formula; symmetry; system; method; V/N [A^3/atom]
CaPdAl6; P4/mmm; -1.6% biaxial strain in the (001) plane; vdW-DF-cx; 19.0